First-principles data

SrPdPb in Pnma, No. 62; r²SCAN; rms Fermi velocity 4.84 10⁵ m/s; plasma frequency ω<sub>p</sub> along a 2.75 eV; plasma frequency along the b axis 3.34 eV; plasma energy along the c direction 3.42 eV